Computed values

Task: estimate the rev-vdW-DF2 result for PbCdTe2 in #187.
Answer: volume of the unit cell 333.6 Å³ and number of atoms in the cell 8

Task: estimate the r2SCAN result for Fr2MgF4 in I4/mmm.
Answer: conventional cell volume (Z = 2) 273.3 Å³ and volume per atom 19.52 Å³

Task: estimate the PBEsol result for TlInF3 in I4/mmm.
Answer: cell volume 370.3 Å³ and number of atoms in the cell 20

Q: What does HSE03 give for NaNbS2 in #187?
A: The volume of the conventional unit cell (Z = 1) is 70.94 Å³.

Task: estimate the r2SCAN result for B19 Mg0.5Cd0.5.
Answer: volume of the conventional unit cell 83.04 Å³ and number of atoms in the cell 4

Q: What does r²SCAN+rVV10 give for La3IrTe2 in #70?
A: The unit cell volume (Z = 16) is 3040 Å³ and the volume per atom is 31.67 Å³.

Task: estimate the r²SCAN+SOC result for SrPt2Cu3 in #191.
Answer: unit cell volume 101.3 Å³ and number of atoms in the cell 6

Q: What does SOGGA11 give for Zr3TiC2In2 in #156?
A: The unit cell volume is 145.0 Å³ and the number of formula units Z is 1.

Q: What does r2SCAN give for ZrCuAgZn in F-43m?
A: The unit cell volume is 259.2 Å³ and the number of atoms in the cell is 16.

Q: What does r2SCAN give for Hf5Zr4C in #194?
A: The volume of the conventional unit cell (20 atoms) is 421.8 Å³.

Task: estimate the PET-OMAD-S (machine-learned potential) result for Hf9Ni11 in #87.
Answer: volume of the unit cell (40 atoms) 605.9 Å³

Q: What does LDA give for HfRh2Co in #123 (remark: doubtful: it relaxed to a cell whose proportions differ from the given one's by over 8%)?
A: The unit cell volume is 54.42 Å³, the number of formula units Z is 1 and the volume per atom is 13.61 Å³.

Q: What does PET-MAD-S 1.6 (machine-learned potential) give for Sc3As2Te in #12?
A: The volume of the conventional unit cell is 265.5 Å³ and the number of formula units Z is 2.

Task: estimate the r²SCAN+rVV10 result for CdZn2BeS4 in #121.
Answer: unit cell volume (Z = 2) 305.6 Å³

Q: What does PBEsol give for WVSiGe in #25?
A: The unit cell volume (8 atoms) is 114.4 Å³.

Q: What does r2SCAN give for CsPd2Pt4Si4 in I4/mmm?
A: The volume of the conventional unit cell is 427.7 Å³, the number of atoms in the cell is 22 and the volume per atom is 19.44 Å³.

Q: What does r2SCAN give for Hf4Fe4Ge7 in #139?
A: The volume of the conventional unit cell (Z = 4) is 921.0 Å³.

Q: What does PET-OMAD-S (machine-learned potential) give for LaRhGe3 in I4mm?
A: The volume of the unit cell (10 atoms) is 192.8 Å³.

Task: estimate the mBEEF result for Ba2SrIn3Sn3H3 in #146.
Answer: volume of the unit cell (hexagonal axes) 955.1 Å³, number of formula units Z 3 and volume per atom 26.53 Å³

Q: What does PBEsol give for niter (KNO3)?
A: The cell volume V (20 atoms) is 315.0 Å³.

Task: estimate the r2SCAN result for BaS2 in #71.
Answer: unit cell volume (Z = 2) 183.7 Å³

Q: What does r2SCAN give for Cr7Ga in #139 (remark: doubtful)?
A: The unit cell volume is 211.1 Å³ and the number of formula units Z is 2.

Task: estimate the PBE result for WP in #194.
Answer: unit cell volume (4 atoms) 58.49 Å³

Task: estimate the PBE result for HCdOCl in #186.
Answer: unit-cell volume (8 atoms) 128.8 Å³ and volume per atom 16.10 Å³

Task: estimate the PBEsol result for ScRh5Al7 in Imm2.
Answer: unit-cell volume (Z = 2) 392.9 Å³

Q: What does r2SCAN give for ReRu2GaGe4 in #118?
A: The cell volume V is 481.6 Å³, the number of formula units Z is 4 and the volume per atom is 15.05 Å³.

Q: What does r2SCAN give for Mg4IrCu in #97?
A: The volume of the conventional unit cell is 215.7 Å³ and the number of atoms in the cell is 12.

Q: What does r2SCAN give for ZrWFe2 in #123?
A: The volume of the unit cell (4 atoms) is 59.60 Å³.

Q: What does TPSSh give for YInCO in #186?
A: The unit cell volume is 125.3 Å³, the number of formula units Z is 2 and the volume per atom is 15.67 Å³.

Task: estimate the r2SCAN result for Ba2LaTaO6 in R-3.
Answer: cell volume V (hexagonal axes, 30 atoms) 485.8 Å³

Q: What does MACE-MPA-0 (machine-learned potential) give for perovskite YGaO3 in #62?
A: The unit-cell volume (20 atoms) is 227.7 Å³.

Q: What does r2SCAN give for HfTi6In5 in #71?
A: The unit cell volume is 466.8 Å³ and the number of formula units Z is 2.